DFT results

We ran r2SCAN on ordered Sr0.5Ca0.5O [No. 166] and found that its energy above hull is 28 meV/atom, its cohesive energy is 5.46 eV/atom and its density is 4.30 g/cm³.

We ran r²SCAN shifted to the HSE06 gap on RuLaSr2O6 [No. 12] and found that its calculated onset above band gap is 0.47 eV, its onset of direct absorption at 10 per μm is 3.17 eV, its direct absorption at 589 nm is 0.00 per μm and its efficiency of an ideal solar cell 0.5 μm thick by direct absorption is 4.7 %.

We ran r²SCAN with HSE06 band edges on O vacancy in rutile TiO2 [P42/mnm] (in the growth that favours it most) (remark: further charges may be stable) and found that its formation energy with Fermi level in mid gap is -1.05 eV.

When Bi3Ba2 [No. 71] is calculated with r²SCAN+rVV10, the bulk modulus is 37 GPa.

When CsCoNpS3 [Cmcm] is calculated with r²SCAN+rVV10, the field gradient Vzz (Cs) is 7.58 ×10²¹ V/m², the field gradient's asymmetry (Cs) is 0.59, the quadrupole coupling size (Cs) is 0.628 MHz, the highest NQR line (Cs) is 0.130 MHz, the field gradient Vzz (Co) is 3.41 ×10²¹ V/m² and the field gradient's asymmetry (Co) is 0.33.

We ran r2SCAN on AgErGe(11-21) [No. 189] and found that its adsorption energy of H2O by r2SCAN is -1.20 eV, its adsorption energy of NH3 by r2SCAN is -1.31 eV and its adsorption energy of H2O less that of NH3 by r2SCAN is 0.109 eV.

We ran r²SCAN+rVV10 on a film of trigonal SiO2 (01-11) on cubic Sc2O3 (100) and found that its shortest distance across is 1.59 Å.

We ran r2SCAN on Ga3CuP2Se2 [No. 115] and found that its bulk modulus is 79 GPa.

When AlInAu2Sr [No. 119] is calculated with r2SCAN, the electrons per atom (filled shells, Au 5d) is 9.7, the band centre from the Fermi level (filled shells, Au 5d) is -5.01 eV, the electrons per atom (filled shells, In 5s) is 1.3, the band centre from the Fermi level (filled shells, In 5s) is -5.80 eV, the electrons per atom (filled shells, In 5p) is 2.4 and the band centre from the Fermi level (filled shells, In 5p) is -3.28 eV.

When Pt5Cu5B2 [F-43m] is calculated with r2SCAN, the shear modulus is 50.6 GPa, the Young's modulus is 141 GPa, the Poisson ratio is 0.39, the density is 14.7 g/cm³, the hydrostatic bulk modulus is 222 GPa and the universal anisotropy index is 0.01.

When Cs2KPuBr5 [Cmc21] is calculated with r²SCAN+U, the mean Bader charge (Cs) is 0.85 e, the mean Bader charge (K) is 0.84 e, the mean Bader charge (Pu) is 1.51 e and the mean Bader charge (Br) is -0.81 e.

When Co4Mn3V [No. 139] is calculated with r2SCAN, the quadrupole coupling size (Co) is 22.0 MHz and the highest NQR line (Co) is 4.54 MHz.